Task: estimate the PBEsol+DMFT result for the (001) surface of Co4Ni (Immm) (12.2 Å film).
Answer: Sommerfeld coefficient γ 80.60 mJ/(mol K²)

Task: estimate the PBEsol+DMFT result for AgPdC2 (P6_3/mmc).
Answer: Sommerfeld coefficient γ 4.880 mJ/(mol K²)

Q: What does PBEsol+DMFT give for L10 CoPt (P4/mmm)?
A: The Sommerfeld coefficient γ is 35.76 mJ/(mol K²).

Q: What does PBEsol+DMFT give for Sn4Cu4Au3Pd (I4mm)?
A: The Sommerfeld coefficient γ is 8.88 mJ/(mol K²).

Q: What does PBEsol+DMFT give for a (10-10)-oriented surface of Co5Mo (P-62m) (7.5 Å thick)?
A: The Sommerfeld coefficient γ is 103.98 mJ/(mol K²).

Task: estimate the PBEsol+DMFT result for PdNi4Ag (F-43m).
Answer: Sommerfeld coefficient γ 114.96 mJ/(mol K²)

Q: What does PBEsol+DMFT give for GaRhLi2 (F-43m) (-1.2% (001) biaxial strain)?
A: The Sommerfeld coefficient γ is 3.132 mJ/(mol K²).

Task: estimate the PBEsol+DMFT result for Sr2IrCo (R3m).
Answer: Sommerfeld coefficient γ 32.588 mJ/(mol K²)